Computed values

Task: estimate the G₀W₀@r2SCAN (with r2SCAN's spin-orbit coupling added) result for defect chalcopyrite HgGa2Se4 [I-4].
Answer: calculated E_g^dir (G0W0+SOC) 1.96 eV and calculated E_g,dir − E_g (G0W0+SOC) 0.00 eV

Q: What does G₀W₀@r2SCAN (with r2SCAN's spin-orbit coupling added) give for In3BiS4 [#9]?
A: The calculated E_g^dir (G0W0+SOC) is 1.21 eV and the calculated E_g,dir − E_g (G0W0+SOC) is 0.02 eV.

Task: estimate the G₀W₀@r2SCAN (with r2SCAN's spin-orbit coupling added) result for GeSeS [P21/c].
Answer: calculated E_g^dir (G0W0+SOC) 3.44 eV and calculated E_g,dir − E_g (G0W0+SOC) 0.35 eV

Q: What does G₀W₀@r2SCAN (with r2SCAN's spin-orbit coupling added) give for CaMgTe2 [P-3m1]?
A: The calculated E_g^dir (G0W0+SOC) is 3.72 eV and the calculated E_g,dir − E_g (G0W0+SOC) is 1.05 eV.

Task: estimate the G₀W₀@r2SCAN (with r2SCAN's spin-orbit coupling added) result for TiGeO4 [#65].
Answer: calculated E_g^dir (G0W0+SOC) 3.20 eV and calculated E_g,dir − E_g (G0W0+SOC) 0.00 eV

Q: What does G₀W₀@r2SCAN (with r2SCAN's spin-orbit coupling added) give for SbTe2F6 [#2]?
A: The calculated E_g^dir (G0W0+SOC) is 3.28 eV and the calculated E_g,dir − E_g (G0W0+SOC) is 0.00 eV.

Task: estimate the G₀W₀@r2SCAN (with r2SCAN's spin-orbit coupling added) result for HgAg2SiSe3S [#8].
Answer: calculated E_g^dir (G0W0+SOC) 1.33 eV and calculated E_g,dir − E_g (G0W0+SOC) 0.05 eV

Q: What does G₀W₀@r2SCAN (with r2SCAN's spin-orbit coupling added) give for YTlO3 [#165]?
A: The calculated E_g^dir (G0W0+SOC) is 2.60 eV and the calculated E_g,dir − E_g (G0W0+SOC) is 0.23 eV.